DFT results

With r2SCAN, we obtain for AlGa₂As₃ in Cm a cell volume per atom of 23 Å³ per atom.
Calculations on Sr₂LiRbBr₆ in R3 with r2SCAN+rVV10 yield a distance to the convex hull of 90 meV atom⁻¹, a cohesive energy (E_coh) of 3.66 eV atom⁻¹ and a crystallographic density D_x of 3.54 g cm⁻³.
With r2SCAN, we obtain for TaGa₂AsO₈ in Cmmm ((010)-plane biaxial strain: -1.2%) a lowest optical phonon frequency at Γ (imaginary shown as negative) of -77.47 cm⁻¹, an average high-frequency dielectric constant of 4.452 and a static refractive index n(0) averaged over directions of 2.110.
Calculations on LiInS₂ (lithium thioindate) in P4̄m2 with HSE06 yield a calculated minimum direct energy gap of 2.986 eV. Measurements on LiInS2 (Pna21) find a band gap of 3.54 eV (single crystal).
With HSE06, we obtain for CaWO₄ (calcium tungstate) in I4₁/a a lattice thermal conductivity along the a axis at room temperature from the Boltzmann transport equation with HSE06 of 2.41 W/(m K), a HSE06 phonon thermal conductivity in the b direction at room temperature from Boltzmann transport theory of 2.41 W/(m K), a HSE06 lattice thermal conductivity κ_lat in the c direction at room temperature from the phonon Boltzmann equation of 2.30 W/(m K), a cutoff MFP giving half of the total lattice thermal conductivity at room temperature by the BTE with the HSE06 hybrid functional of 7.6 nm, a Tr(κ_L)/3 of the isotope-pure crystal at room temperature from the phonon Boltzmann equation with HSE06 of 2.38 W/(m K) and a relative weight of the four-phonon channel in the scattering of phonons that carry heat, from HSE06-based Boltzmann transport at room temperature of 5.9 %. Measurements on CaWO4 (I41/a) find a thermal conductivity of 4.6 W/(m K) (single crystal).
Calculations on ordered AlAs₀.₂₅Sb₀.₇₅ in P4̄m2 (-1% strain applied along the [100] axis) with LDA yield a strain energy per atom of 0.743 meV atom⁻¹ and a σ_uniaxial (tensile > 0) of -0.891 GPa.
Calculations on VTiMnSe₄ in Cm with r2SCAN+U and PBEsol+U yield a ν of the strongest IR band of 159 cm⁻¹, a maximum IR mode intensity of 525 km/mol, a total infrared intensity of 2967 km/mol and a wavenumber of the highest-lying longitudinal polar phonon of 315 cm⁻¹.
Calculations on MnMgRb₂F₆ in P4/mmm ((001)-plane biaxial strain: +0.5%) with r2SCAN (remark: not the ground state) yield a maximum site-projected spin moment of 4.619 Bohr magnetons, a strain energy per atom of 0.163 meV atom⁻¹ and a ⟨σ_∥⟩ (tension positive) of 0.722 GPa.
With r2SCAN, we obtain for La2Rh3Ga in R-3m a ρ × λ (worst axis) of 21.0 ×10⁻¹⁶ Ω m².
Calculations on chalcopyrite-type zinc silicon phosphide with r2SCAN yield a calculated energy band gap of 1.6 eV. In the lab, ZnSiP2 (I-42d) shows a band gap of 2.1 eV (chalcopyrite).
Calculations on the In₂MgCu₂S₅ (201̄) surface in Cm (terminated by a half layer of Cu over S and In and, on the other side, terminated by a half layer of Cu over S) with r2SCAN yield a surface energy γ̄ (mean of top and bottom surfaces) of 0.65 J m⁻² and a mean tensile surface stress averaged over in-plane directions of 0.3 N/m.
Calculations on K₃NbO₉P₂ in P2₁/c with r2SCAN yield an electron effective mass m_n* (density of states) of 9.7 m₀, a 300 K effective density of conduction-band states N_C of 7.6e+20 per cm³, a gap to the next-higher conduction band of 0.00 eV, a valence-band hole effective mass of 40 m₀, a density-of-states mass m_d* for holes of 18 m₀ and a hole effective density of states (Nv) at room temperature of 2e+21 per cm³.
Calculations on AlBiTe₃ in P2₁/m with a learned potential, on a structure that the potential relaxed and DFT didn't yield a V_MLIP (MLIP-relaxed geometry, not DFT-relaxed) of 33.55 Å³ per atom, a MLIP formation energy (MLIP-relaxed structure, no DFT relaxation) of -0.319 eV atom⁻¹ and a ΔE_MLIP vs. competing phases (MLIP-relaxed, not DFT-relaxed) of 62 meV atom⁻¹.
Calculations on CrSrCs₂I₆ in C2/m with r2SCAN+U+rVV10 shifted to the HSE06 gap yield a calculated optical absorption onset relative to E_g of 0.10 eV, a photon energy at which the direct absorption coefficient reaches 10 μm⁻¹ of 5.11 eV, an optical absorption coefficient for vertical transitions at a wavelength of 589 nm of 0.00 per μm and an ideal solar conversion efficiency of a 0.5 micron thick PV cell without phonon-assisted absorption of 5.9 %.
Calculations on CuPt₃Y₄ in Pm with r2SCAN yield a mean Bader charge on yttrium atoms of 1.69 e, a mean Bader charge on platinum atoms of -1.91 e and a mean Bader charge on copper atoms of -1.02 e.
Calculations on PdCl₅ in P1̄ with HSE06 yield a maximum absolute local magnetic moment on Pd (atomic-sphere integration) of 0.54 Bohr magnetons and a maximum absolute local magnetic moment on Cl (atomic-sphere integration) of 0.14 Bohr magnetons.
With r2SCAN, we obtain for NbZr₂Sc₃N₆ in C2/m a density of states at the Fermi level of 0.31 per eV per atom.
Calculations on Zn₂HgCdTe₂Se₂ in P2 with r2SCAN yield an average electron effective mass of 0.07 m₀.
With r2SCAN, we obtain for RhMo₃V₄ in Pmmm a minimum vanadium–molybdenum bond distance d_min of 2.59 Å and a minimum vanadium–rhodium bond distance d_min of 2.64 Å.
With r2SCAN+rVV10, we obtain for Ba3BiO5 in Cm a shear modulus μ of 30 GPa and a tensile modulus of 79 GPa.
With PBEsol, we obtain for GaIn₅P₄Sb₂ in P3m1 a lowest optical phonon frequency at Γ (imaginary shown as negative) of 24.20 cm⁻¹, a directionally averaged lattice thermal conductivity κ_L at room temperature of 6.499 W/(m K), a κ_lat ⊥ c at room temperature of 7.750 W/(m K) and an average κ_L at room temperature (isotopically pure) of 6.523 W/(m K).
Calculations on U₂CeCs₃S₆ in C2/m with r2SCAN+rVV10 yield a U 5f electron count per atom (filled states) of 3.1, a uranium 5f band centre (filled states only, valence band top at zero) of -0.33 eV, a S 3p electron count per atom (filled states) of 4.8 and a sulfur 3p band centre (filled states only, valence band top at zero) of -3.64 eV.
Calculations on Sm₂O₂S (samarium oxysulfide) in P3̄m1 with r2SCAN yield a ν of the strongest IR band of 361 cm⁻¹, a maximum IR mode intensity of 1852 km/mol, a total infrared intensity of 3772 km/mol and a wavenumber of the highest-lying longitudinal polar phonon of 544 cm⁻¹.
Calculations on TiMo2Ru3 in P4/mmm (on the lattice of TiTa2Ru3) with r2SCAN yield a ⟨d_NN⟩ of 2.690 Å and an average Mo-site bond length (14 nearest neighbors) of 2.914 Å.